Calculated properties

We ran hybrid DFT (HSE06) on TlBiO₄ (Cmmm, no. 65) (remark: doubtful: the cells may differ in a second way, such as a distortion that only some of them made, so their differences needn't come from the stated change) and found that its volume of the conventional unit cell is 169.3 Å³ and its number of atoms in the cell is 12.
We ran r²SCAN+rVV10 on Ba₃InBi₃ (Cmce, no. 64) and found that its volume of the conventional unit cell (56 atoms) is 2347 Å³ and its volume per atom is 41.91 Å³.
When TaW₂Ti₄Nb₂ (C2/m, no. 12) is calculated with DFT (PBEsol), the volume of the conventional unit cell (Z = 2) is 296.9 Å³ and the volume per atom is 16.49 Å³.
We ran HSEsol+SOC on InAu₂Sb (Pm, no. 6) (remark: doubtful: it relaxed to a cell whose proportions differ from the given one's by over 8%) and found that its volume of the conventional unit cell is 83.98 Å³ and its number of atoms in the cell is 4.
We ran hybrid DFT (HSE06) on Nb4Ir4Ga2BiSb (I-4) and found that its volume of the conventional unit cell (Z = 2) is 456.1 Å³ and its volume per atom is 19.00 Å³.
We ran SevenNet-0 (machine-learned potential) on BaLaBiZrO₆ (R3, no. 146) and found that its volume of the conventional unit cell (hexagonal axes, Z = 3) is 519.6 Å³.
When Pt₄Zn₃Ge₃ (P2/m, no. 10) is calculated with DFT (PBE), the volume of the conventional unit cell is 170.1 Å³ and the number of atoms in the cell is 10.
We ran PET-OMAD-S+D3(BJ) (machine-learned potential) on PbZn₃Te₄ (I-42m, no. 121) and found that its volume of the conventional unit cell is 494.4 Å³, its number of formula units Z is 2 and its volume per atom is 30.90 Å³.
We ran DFT (r2SCAN) on Bi₇CdO₆Cl₁₁ (P-1, no. 2) and found that its volume of the conventional unit cell (Z = 2) is 1114 Å³ and its volume per atom is 22.29 Å³.
We ran DFT (r2SCAN) on Ba₂Zn₅Si (Cmcm, no. 63) and found that its volume of the conventional unit cell is 746.2 Å³ and its number of formula units Z is 4.
We ran r²SCAN+rVV10 on LaYH₂Cl₄ (P-6m2, no. 187) and found that its volume of the conventional unit cell is 168.8 Å³, its number of formula units Z is 1 and its volume per atom is 21.10 Å³.
When SnIr2Te2S (Pm) is calculated with r²SCAN+rVV10, the volume of the conventional unit cell (6 atoms) is 127.8 Å³ and the volume per atom is 21.30 Å³.
We ran DFT (r2SCAN) on Ca3Zn4Si4 (Immm) and found that its volume of the conventional unit cell is 427.9 Å³ and its number of atoms in the cell is 22.
When chalcopyrite copper indium diselenide (I-42d, no. 122) is calculated with DFT-LDA, the volume of the conventional unit cell (16 atoms) is 372.8 Å³.
When Mg₇Sn₂Bi₂ (R-3m, no. 166) is calculated with DFT (r2SCAN), the volume of the conventional unit cell (hexagonal axes, Z = 3) is 883.4 Å³.
We ran DFT-LDA on CoZn₁₃ (C2/m, no. 12) and found that its volume of the conventional unit cell is 356.1 Å³, its number of formula units Z is 2 and its volume per atom is 12.72 Å³.
We ran DFT-LDA on Pd₂P (Fm-3m, no. 225) and found that its volume of the conventional unit cell (Z = 4) is 176.9 Å³.
When Sc2AsPS8 (P1) is calculated with HSE06+D3, the volume of the conventional unit cell (12 atoms) is 276.2 Å³.
When CeGa₂ (Fd-3m, no. 227) is calculated with DFT (PBE), the volume of the conventional unit cell (24 atoms) is 495.6 Å³ and the volume per atom is 20.65 Å³.
When Zn₂Cd₃SSe₄ (Imm2, no. 44) is calculated with DFT (PBEsol), the volume of the conventional unit cell is 500.1 Å³, the number of formula units Z is 2 and the volume per atom is 25.01 Å³.
We ran HISS on Na₂BaSrBi₂ (P-4m2, no. 115) and found that its volume of the conventional unit cell is 246.4 Å³, its number of formula units Z is 1 and its volume per atom is 41.07 Å³.
We ran optB86b-vdW on CaSn₄Te₅ (R-3m, no. 166) and found that its volume of the conventional unit cell (hexagonal axes, 30 atoms) is 969.3 Å³.
We ran r²SCAN+U on CuBe3O4 (I-42m) and found that its volume of the conventional unit cell is 125.9 Å³ and its number of atoms in the cell is 16.
We ran DFT (r2SCAN) on NbMnCo₂ (P4/mmm, no. 123) and found that its volume of the conventional unit cell (4 atoms) is 53.28 Å³.
We ran vdW-DF-cx on ordered Hf₀.₅Zr₁.₅Au (P4mm, no. 99) and found that its volume of the conventional unit cell (6 atoms) is 122.4 Å³.
We ran PET-OMAD-S (machine-learned potential) on zirconium digermanide (Fddd, no. 70) and found that its volume of the conventional unit cell (24 atoms) is 423.5 Å³.
When In4SbAs3 (P-43m) is calculated with DFT (PBE), the volume of the conventional unit cell is 252.4 Å³, the number of atoms in the cell is 8 and the volume per atom is 31.55 Å³.
We ran r²SCAN+rVV10 on W₃S₂Se₄ (P3m1, no. 156) and found that its volume of the conventional unit cell is 178.4 Å³ and its number of formula units Z is 1.
We ran DFT (r2SCAN) on In₄B₄As₃P₅ (Pmm2, no. 25) and found that its volume of the conventional unit cell (16 atoms) is 299.8 Å³.
When Y₃As₂Te (P-3m1, no. 164) is calculated with DFT (r2SCAN), the volume of the conventional unit cell is 157.2 Å³ and the number of formula units Z is 1.
We ran SevenNet-l3i5 (machine-learned potential) on CaSbO₃ (Pm-3m, no. 221) and found that its volume of the conventional unit cell is 72.39 Å³ and its number of atoms in the cell is 5.
When Pr₄O₅Se (Cm, no. 8) is calculated with DFT (r2SCAN), the volume of the conventional unit cell is 372.4 Å³ and the number of atoms in the cell is 20.